## Zr2B2C (space group R-3m, no. 166)
PBEsol results
resistivity at 300 K of a square wire 8 nm wide: 35.3 μΩ cm